DFT results

When a Zn_{S} center in cubic ZnS (in the growth limit that most favours this defect) is calculated with r2SCAN with HSE06 band edges, the E_form at the VBM (q = +2) is -0.52 eV, the E_form at the VBM (q = +1) is 1.23 eV, the E_form at the VBM (q = 0) is 3.28 eV and the E_form at the VBM (q = -2) is 9.78 eV.